Calculated properties

DFT (r2SCAN) gives trigonal Ba₂(CN₂)F₂ in P3̄m1 (calculated at 300 K) a volumetric heat capacity at constant volume of 1.66 MJ/(m³ K) and a cubic anharmonicity of the forces at classical thermal amplitudes as a percentage of the harmonic term of 19.